DFT results

formula & space group & functional & result \\
\hline
Pt2GeSi & Cm & LDA & volume of the conventional unit cell (32 atoms) 488.3 Å³ \\
ordered CdAs0.25P0.75 & #4 & r²SCAN+rVV10 & cell volume 348.8 Å³; number of atoms in the cell 16 \\